Calculated properties

Q: What does HSE12 give for MnOsAl (P4/nmm)?
A: The lowest zone-centre optic mode frequency (negative when imaginary) is -386.4 cm-1.

Task: estimate the PET-OMat-S (machine-learned potential) result for HfZrGeP (R3m).
Answer: lowest zone-centre optic mode frequency (negative when imaginary) 123.8 cm-1

Q: What does PBEsol give for Zn3Se2Te (C222)?
A: The lowest zone-centre optic mode frequency (negative when imaginary) is 56.70 cm-1.

Q: What does PBEsol give for Sc2Pd2ZnAu (Amm2)?
A: The lowest zone-centre optic mode frequency (negative when imaginary) is 27.39 cm-1.

Task: estimate the PBEsol result for AgGa2AsSe2 (I-4m2).
Answer: lowest zone-centre optic mode frequency (negative when imaginary) 35.80 cm-1, mean κ_lat (T = 300 K) 2.510 W/m·K, κ_L perpendicular to c at 300 K 3.119 W/m·K and directionally averaged lattice thermal conductivity at 300 K without isotope scattering 2.530 W/m·K

Q: What does SevenNet-0 (machine-learned potential) give for BaSWO6 (P3) (remark: doubtful: it relaxed to a cell whose proportions differ from the given one's by over 8%)?
A: The lowest zone-centre optic mode frequency (negative when imaginary) is 44.05 cm-1.

Task: estimate the r2SCAN result for CdHg3Te4 (P-4m2).
Answer: lowest zone-centre optic mode frequency (negative when imaginary) 17.13 cm-1

Q: What does PBEsol give for Pb2GeSiO8 (C2/m)?
A: The lowest zone-centre optic mode frequency (negative when imaginary) is 66.08 cm-1.

Q: What does MACE-MPA-0 (machine-learned potential) give for Ca2PtO4 (Cmmm)?
A: The lowest zone-centre optic mode frequency (negative when imaginary) is 115.5 cm-1.

Task: estimate the r2SCAN+rVV10 result for HfTi4S10 (C2/m).
Answer: lowest zone-centre optic mode frequency (negative when imaginary) -42.39 cm-1

Q: What does PET-MAD-S 1.6 (machine-learned potential) give for Ca3Li2Al (P4/mmm)?
A: The lowest zone-centre optic mode frequency (negative when imaginary) is 86.15 cm-1.

Q: What does r2SCAN give for Ta2NbCN2 (Pm) (applied [100]–[010] shear of +3%)?
A: The lowest zone-centre optic mode frequency (negative when imaginary) is 131.0 cm-1.